Simulation summary

Al₂Ca₂O₅ (Fmmm), N at the O position (N_O), Wyckoff 16n, x = 0.22, y = 0, z = 0.11 by r²SCAN with HSE06 band edges -> unpaired electron number in the q = +1 state 2, unpaired electron number in the q = 0 state 1, unpaired electron number in the q = -1 state 0.00